Simulation summary

r2SCAN+D3(BJ) predicts that W2Re2S7Se in No. 156 has a unit cell volume of 217.1 Å³ and a number of atoms in the cell of 12. r2SCAN+rVV10 predicts that dicesium pentasulfide in No. 19 has a unit cell volume of 874.4 Å³ and a number of atoms in the cell of 28. r2SCAN+rVV10 predicts that IrPt2Al2 in No. 164 has a unit cell volume of 75.14 Å³ and a number of formula units Z of 1. r²SCAN gives MnCo2B2 in Cmmm a unit cell volume of 92.30 Å³ and a number of atoms in the cell of 10.